Computed values

amorphous Si38Se62 was studied in r²SCAN+rVV10 (remark: a learned potential made the glass), where its ρ equals 3.198 g/cc, its tensile modulus equals 15.847 GPa, its mean coordination equals 2.760, its mean bond length equals 2.297 Å and its energy of formation from the elements equals -0.363 eV per atom.

amorphous Ti-Y-Zr-O (cation ratio Ti:Y:Zr = 39:35:26) was studied in r²SCAN+rVV10 (remark: a learned potential made the glass), where its ρ equals 4.82 g/cc.

amorphous indium-germanium-antimony-selenium (16 at.% In, 25 at.% Ge, 11 at.% Sb and 48 at.% Se) was studied in r²SCAN+rVV10 (remark: a learned potential made the glass), where its ρ equals 5.30 g/cc.

Sc3ZnB5 (space group No. 63) was studied in PBEsol, where its mass density equals 4.32 g/cc, its formation energy with respect to competing phases equals 45 meV per atom and its DOS at the Fermi level equals 0.29 per eV per atom.

Within PBEsol, double perovskite Sr2ZnUO6 is found to have a mass density of 6.99 g/cc and a formation energy with respect to competing phases of 36 meV per atom.

Ho8Pd20Ga42H (space group P1) (no spin) was studied in r2SCAN, where its mass density equals 8.98 g/cc and its DOS at the Fermi level equals 0.251 per eV per atom.

Within r2SCAN, SrCa2Tl2As4 (space group No. 12) is found to have a mass density of 5.379 g/cc, a ⟨d_NN⟩ of 2.788 Å, a unit cell dimension a of 14.50 Å, a unit-cell parameter b of 4.334 Å, a c-axis length of 10.96 Å and a lattice angle β of the conventional cell of 128.2 degrees.

Within r2SCAN, Ba2ScSbO6 (space group No. 225) is found to have a mass density of 6.42 g/cc, a formation energy with respect to competing phases of -125 meV per atom and a cohesive energy per atom of 5.70 eV per atom. As measured, Ba2ScSbO6 (tetragonal) has a density of 6.54 g/cm³.